Computed values

InAl6P5As2 (space group Imm2) by PBEsol0 => computed widest band gap in the vicinity of the Fermi level 2.501 eV, computed energy of the lowest unoccupied state relative to the highest occupied state 2.501 eV